DFT results

We ran r2SCAN+rVV10 on YCa₃Te₄ (010) [Cmmm, No. 65] and found that its surface energy γ is 0.51 J m-2.

We ran DFT (r2SCAN) on half-Heusler BiPdLa (100) and found that its surface energy γ is 0.82 J m-2.

When Sn₂TlMg₂As₅ (110) [P1, No. 1] is calculated with r2SCAN+rVV10, the surface energy γ is 0.76 J m-2.

When In₂GeTe₃ (010) [Imm2, No. 44] is calculated with DFT (r2SCAN), the surface energy γ is 0.19 J m-2.

We ran DFT (r2SCAN) on SnCa₂Ba (001) [Cmcm, No. 63] (9.0 Å thick film) and found that its surface energy γ is 0.62 J m-2.

We ran r2SCAN+rVV10 on In₂Cs₂Sb₂I (103) [I4/mmm, No. 139] and found that its surface energy γ is 0.32 J m-2.

When the (10-10) surface of Hf6PtSb2 [P-62m] is calculated with DFT (r2SCAN), the surface energy γ is 1.73 J m-2.

When the (121) surface of Sr2NiTaO6 [I4/m] is calculated with DFT (r2SCAN), the surface energy γ is 1.21 J m-2.

When the (102) surface of Ti2Ge3Si [Amm2] is calculated with DFT (r2SCAN), the surface energy γ is 1.25 J m-2.

We ran PET-OMat-S (machine-learned potential) on AuURbSe₃ (110) [Cmcm, No. 63] (4.0 Å thick film) and found that its surface energy γ is 0.47 J m-2.

We ran MS-PBEl on SnLi₂F₆ (001) [P4₂/mnm, No. 136] (4.6 Å thick film) (remark: doubtful: it includes the strain energy of another functional's geometry) and found that its surface energy γ is 0.21 J m-2.

When Ni₂ThB₂C (101) [I4/mmm, No. 139] (terminated by half a plane of Th, with Ni beneath) is calculated with DFT (r2SCAN), the surface energy γ is 1.97 J m-2.

When hexagonal TiBaO₃ (101̄2) [P6₃/mmc, No. 194] is calculated with DFT (r2SCAN), the surface energy γ is 1.30 J m-2.

We ran DFT (r2SCAN) on Ru₄TaZr₂Er (102) [P4/mmm, No. 123] and found that its surface energy γ is 2.34 J m-2.

When the (001) surface of BaLaPd2O4 [P4/mmm] is calculated with DFT (r2SCAN), the surface energy γ is 0.82 J m-2.

When the (001) surface of Ag2HgI4 [I-4] (ending in half a plane of Ag over 2 I) is calculated with r2SCAN+rVV10, the surface energy γ is 0.17 J m-2.

We ran DFT (r2SCAN) on Zr₃Mg₂CaN₆ (112̄0) [R3m, No. 160] and found that its surface energy γ is 1.93 J m-2.

We ran DFT-LDA on CuAg (001) [Cmmm, No. 65] (12.4 Å thick film) (remark: doubtful: it includes the strain energy of another functional's geometry) and found that its surface energy γ is 1.84 J m-2.

When Zn₆TiZr₅ (010) [Cmmm, No. 65] (13.8 Å thick film) is calculated with BEEF-vdW (remark: doubtful: it includes the strain energy of another functional's geometry), the surface energy γ is 1.75 J m-2.

When the (01-14) surface of RbAlP [P-3m1] is calculated with DFT (r2SCAN), the surface energy γ is 0.23 J m-2.

When the (201) surface of Sc5HfC4 [C2/m] is calculated with DFT (r2SCAN), the surface energy γ is 1.65 J m-2.

When the (0001) surface of Sr3CoC3N3 [P63/m] (5.3 Å film) is calculated with hybrid DFT (HSE06), the surface energy γ is 0.61 J m-2.

We ran DFT (PBEsol) on the (001) surface of La5ON4 [I4/m] and found that its surface energy γ is 0.68 J m-2.

We ran WC on the (100) surface of CaFeNiAs2 [I-4m2] (4.0 Å film) (remark: not the ground state; doubtful: it includes the strain energy of another functional's geometry) and found that its surface energy γ is 1.18 J m-2.

When AlHf₂N MAX phase (101̄1) is calculated with DFT (r2SCAN), the surface energy γ is 1.86 J m-2.

When BiPbZnAs (011̄2) [R3m, No. 160] is calculated with RPBE, the surface energy γ is 0.11 J m-2.

We ran PET-OMAD-S (machine-learned potential) on HgCd₂Se₂Te (100) [Imm2, No. 44] (11.0 Å thick film) and found that its surface energy γ is 0.25 J m-2.

When MnNiO₂F₂ (110) [P2/c, No. 13] (F-terminated, with O beneath) is calculated with r2SCAN+U, the surface energy γ is 0.87 J m-2.

When Ga₂GeS (110) [I4̄2d, No. 122] is calculated with DFT (r2SCAN), the surface energy γ is 0.65 J m-2.

When Zr₃HfO₆ (110) [Cmm2, No. 35] is calculated with DFT (r2SCAN), the surface energy γ is 1.87 J m-2.

We ran hybrid DFT (HSE06) on IrFeRuSi (110) [F4̄3m, No. 216] (4.2 Å thick film) (remark: doubtful: it includes the strain energy of another functional's geometry) and found that its surface energy γ is 2.27 J m-2.

We ran hybrid DFT (HSE06) on LiO₂ (001) [Pbca, No. 61] (11.0 Å thick film) (remark: doubtful: it includes the strain energy of another functional's geometry) and found that its surface energy γ is 0.29 J m-2.